r2SCAN run on Y2Au3Al5 (space group Ibam) finished: mean interband ε2 from 800 to 2500 nm = 36
r2SCAN run on La2Pt7 (space group R-3m) finished: mean Bader basin volume (La) = 19.9 Å³, mean Bader basin volume (Pt) = 18.9 Å³
r2SCAN run on AcCsO₈Se₂ (space group P3̄, No. 147) finished: theoretical least direct gap = 4.78 eV, theoretical band gap with spin-orbit coupling = 4.74 eV
r2SCAN with HSE06 band edges run on Ca2Pb (space group Pnma), Pb vacancy finished: unpaired electrons (charge +1) = 1, unpaired electrons (charge 0) = 2
r2SCAN run on InYb (space group Pm3̄m, No. 221) finished: density of states within about 0.2 eV of the Fermi level = 1.943 states/eV per atom
r2SCAN run on CoGa₄Th (space group Cmcm, No. 63) finished: resistivity times mean free path along worst axis = 30.6 ×10⁻¹⁶ Ω m²
r2SCAN+rVV10 run on CrS₄Te (space group P2/m, No. 10) finished: field gradient Vzz (Cr) = 0.94 ×10²¹ V/m², field gradient's asymmetry (Cr) = 0.04, quadrupole coupling size (Cr) = 3.42 MHz, highest NQR line (Cr) = 1.71 MHz, field gradient Vzz (Te) = -5.78 ×10²¹ V/m², field gradient's asymmetry (Te) = 0.79
PBEsol run on Br₆CsLiTe (space group P312, No. 149) finished: bulk modulus = 11 GPa
r2SCAN run on MgO₄Zn₃ (space group Pmn2₁, No. 31) finished: bulk modulus = 143 GPa
r2SCAN with HSE06 band edges run on Be₂Se₃Zn (space group Cc, No. 9), Al_Be defect, 4a site (0.0, 0.25, 0.5), most favorable growth conditions for the defect (remark: further charges may be stable) finished: formation energy with Fermi level in mid gap = 0.29 eV
r2SCAN run on GaIr₃W₂ (space group P4/mmm, No. 123) finished: resistivity times mean free path along worst axis = 16.9 ×10⁻¹⁶ Ω m²
r2SCAN run on La3Co2O7 (space group I4/mmm) (remark: doubtful: the run may have ended in a false, metastable or unconverged electronic or spin state) finished: density of states within about 0.4 eV of the Fermi level = 0.333 states/eV per atom, spin polarisation near the Fermi level = -54.83 %, largest spin moment on one atom = 1.315 μB
r2SCAN run on NiPd5Te (space group P4/mmm) finished: density = 10.36 g/cm³, energy above competing phases = 51 meV/atom, cohesive energy = 4.05 eV/atom, states at Fermi level = 0.37 per eV per atom
HSE06 run on RbSH·H2O (space group Cmc21) finished: theoretical band gap = 4.87 eV
r2SCAN+rVV10 run on 60.5Nb₂O₅-20.2TiO₂-7.6Bi₂O₃-11.8ZrO₂ glass (mol%) (remark: a learned potential made the glass) finished: density = 4.639 g/cm³, Young's modulus = 69.560 GPa, mean coordination of the cations = 5.567, mean bond length = 2.002 Å, formation energy = -2.843 eV/atom
MS-PBEl run on Mg₂Pd₃Zn₄(0 1 0) surface (space group C2/m, No. 12), slab thickness = 5.9 Å finished: theoretical band gap = 0.00 eV
r2SCAN+U run on CsF₃V (space group P6₃mc, No. 186) finished: density = 4.78 g/cm³, energy above competing phases = -16 meV/atom
r2SCAN run on BaCaTi2O6 (space group C2/c) finished: electron self-trapping energy = 0.83 eV, depth of the self-trapped electron's level = 1.92 eV, depth of the level of an electron self-trapped on Ti = 1.92 eV
r2SCAN run on Sc3GaO6 (space group Cmc21) finished: rms displacement at 298 K (O, a) = 0.078 Å, rms displacement at 298 K (O, b) = 0.075 Å, rms displacement at 298 K (O, c) = 0.070 Å
r2SCAN run on GaLaMgTe₄ (space group Ama2, No. 40) finished: electronic permittivity by r2SCAN = 8.67
r2SCAN run on AgF₆Ta(1 1 2) surface (space group P4₂/mcm, No. 132) finished: surface energy = 0.18 J/m2
LAK run on CoFe₄Sn₂ (space group R3̄m, No. 166), under 12 GPa pressure finished: density of states within about 0.2 eV of the Fermi level = 0.402 states/eV per atom, spin polarisation near the Fermi level = -34.77 %, largest spin moment on one atom = 2.846 μB
r2SCAN run on L11 AgPt (space group R3̄m, No. 166) finished: states at the Fermi level = 0.39 per eV per atom
r2SCAN run on Al₃In₄MgSr₂ (space group P4̄m2, No. 115) finished: mean Bader charge (Sr) = 1.37 e, mean Bader charge (Mg) = 1.43 e, mean Bader charge (In) = -1.27 e, mean Bader charge (Al) = 0.30 e